First-principles data

Compound & Space group & Method & Electronic specific heat coefficient C$_{el}$/T [mJ/(mol K²)] \\
\hline
cubic Ni-In compound NiIn$_{2}$ & Fm$\bar{3}$m & PBEsol+DMFT & 3.471 \\